Calculated properties

[DFT (r2SCAN)] Sr4O(SeO3)Se2 (Pm, #6): elastic constant C11 = 108 GPa, elastic constant C12 = 29.1 GPa, elastic constant C13 = 27.9 GPa, elastic constant C22 = 87.3 GPa, elastic constant C23 = 46.2 GPa, elastic constant C33 = 65.8 GPa
[DFT (r2SCAN)] Ta4ReWMnCr (Pmm2), 1 + 1 superlattice: average volume per atom = 15.5 Å³ per atom
[DFT (r2SCAN)] YGaO3 (Pm-3m, #221): E_form = -2.78 eV atom⁻¹
[DFT (r2SCAN)] La2Pt2In (P4/mbm, #127): La-site V_zz = -5.16 ×10²¹ V/m², size of the La NMR quadrupolar coupling C_Q = 25.7 MHz, highest zero-field quadrupole resonance frequency of the La nuclei = 5.36 MHz, In-site V_zz = 4.40 ×10²¹ V/m², EFG asymmetry (In) = 0.00
[DFT (r2SCAN)] (111) Heusler ScPd2Al surface (Fm-3m, #225), outermost layer half a plane of Al, subsurface Pd: mean in-plane tensile surface stress = 0.2 N/m
[r²SCAN+DMFT at 600 K with a fixed double counting] TiW2Mn2 (R-3m), double counting: fixed, bands: r2scan, kelvin: 600: smaller of the magnetic-ion shares of the valence and conduction band edge states in DMFT, taken as 0 when no gap exists or a wide band sets it = 0.00 %
[strained cells' levels (r²SCAN, without spin-orbit coupling)] ZnGa2GeO6 (R3, #146), temperature: 300, bands: hse06, carriers: electrons, doping: 19: electron deformation potential = 10.5 eV
[DFT (r2SCAN)] Rb2Gd4Ag4S9 (C2/m, #12): Curie–Weiss temperature = -14 K
[r²SCAN+rVV10] SmAuBi2 (P4/nmm, #129): elastic constant C11 = 103 GPa, elastic constant C12 = 50.9 GPa, elastic constant C13 = 63.5 GPa, elastic constant C33 = 90.7 GPa, elastic constant C44 = 25.7 GPa, elastic constant C66 = 32.3 GPa
[r²SCAN+rVV10] NaPb2ICl4 (C2/m, #12): mean Bader effective charge Q_B of Na = 0.89 e, mean Bader effective charge Q_B of Pb = 1.28 e, mean Bader effective charge Q_B of I = -0.54 e, mean Bader effective charge Q_B of Cl = -0.73 e
[DFT (r2SCAN)] Sr2FeH6 (Fm-3m, #225): elastic constant C11 = 117 GPa, elastic constant C12 = 23.9 GPa, elastic constant C44 = 32.4 GPa
[DFT (r2SCAN)] Al2SiO4F2 (Pnma), (010) surface, ending in F over AlO: occupied surface-state level above the bulk VBM = 0.28 eV, E_CBM − E_SS (lowest unoccupied surface state) = 0.11 eV, mean in-plane tensile surface stress = 0.3 N/m
[hybrid DFT (HSE06)] ZnInGaO4 (R3m, #160), Ga 2p3/2 photoelectron line: BE relative to the VBM = 1112.28 eV
[DFT (LDA)] ScMnCuPt (F-43m): DOS near E_F (about ±0.2 eV) = 0.727 states/eV per atom, avg. Fermi velocity v_F = 4.122 10⁵ m/s, spin polarisation of the electronic states near the Fermi level = -21.39 %, largest single-site spin moment (m_max) = 3.505 μ_B
[r²SCAN and r²SCAN+rVV10] Cs2TeO3 (P321, #150) (remark: signs depend on the cell's orientation): electronic contribution to the electro-optic coefficient r11 = -0.76 pm/V, electronic contribution to the electro-optic coefficient r41 = 0.00 pm/V
[DFT-PBEsol] VAgGa2 (P4/mmm, #123): lowest zone-centre optic mode frequency (negative when imaginary) = 50.03 cm^-1